DFT results

Crystal & Space group & Method & Remark & Highest optical phonon frequency at Γ [1/cm] \\
\hline
As4Ca3Cu2Mg2 & P-3m1 & DFT-r2SCAN & without LO-TO splitting & 306 \\